DFT results

Compound  Symmetry  Case  Theory  WF [eV]
Mn2Al9  P21/c  (001) surface, ending in half a plane of Al over Mn  DFT-r2SCAN  3.96
Mn2 Nd1 Si2  I4/mmm, no. 139  (001) slab, top layer Si, then 2 Mn  DFT-r2SCAN  4.96
Cu5 Ga3  Pmm2, no. 25  (100) slab  DFT-PBEsol  4.33
Y3ScAl4  P4/mmm  (001) surface, ending in Al over Sc  DFT-r2SCAN  4.11
Mg2 Sc2 Zr1  -  slab cut parallel to the (001) plane, about 11 Å thick (on the ordered crystal's own axes), with Hg for the outermost Mg  DFT-PBEsol  4.09
Au1 Bi1  Fm$\bar{3}$m, no. 225  (110) slab, 10.3 Å film  DFT-r2SCAN  4.51
Mn2 Pr1 Si2  I4/mmm, no. 139  (001) slab, top layer Si, then 2 Mn  DFT-r2SCAN  4.98
Ge2 La1 Ru1  P2$_1$/m, no. 11  (100) slab  DFT-r2SCAN  2.95
Ge1 Sb1 Y2  -  slab cut parallel to the (001) plane, about 8 Å thick (on the ordered crystal's own axes), with Lu for the outermost Y  DFT-PBEsol  3.71
Cr1 Gd1 Ni1 Si4 Sm1  Pmmn, no. 59  (103) slab  DFT-r2SCAN  3.50
ThCr2Si2-type PuCo$_2$Si$_2$  -  (101) slab, top layer Co, then Si  DFT-r2SCAN  4.77
As1 Cu1 Mg1  P6$_3$mc, no. 186  (10$\bar{1}$0) slab, 14.2 Å film  r2SCAN+rVV10  4.56